Task: estimate the r²SCAN result for Ba2Mg6ZnIn [R-3m].
Answer: ω$_p$ 2.55 eV, v$_F$,rms 3.99 ×10⁵ m/s, electrical resistivity times electron MFP 32.2 ×10⁻¹⁶ Ω m², minimum plasma energy ħω_p 1.82 eV, highest plasma frequency ω$_p$ in any direction 2.84 eV and resistivity–mean free path product along the best axis 26.3 ×10⁻¹⁶ Ω m²

Task: estimate the r²SCAN result for EuNpO3 [Pnma].
Answer: m(Eu) 6.61 Bohr magnetons and m(Np) 2.73 Bohr magnetons

Task: estimate the r2SCAN+rVV10 result for Fm-3m VH2(111) on Fm-3m BaF2(111) (remark: this method failed a lab check: work of separation).
Answer: work of separation 0.35 J/m2

Q: What does r²SCAN give for SrAlTaO$_5$ [C2/c] (at 600 K)?
A: The frequency at 50% cumulative lattice thermal conductivity is 75 cm⁻¹ and the frequency at 90% cumulative lattice thermal conductivity is 432 cm⁻¹.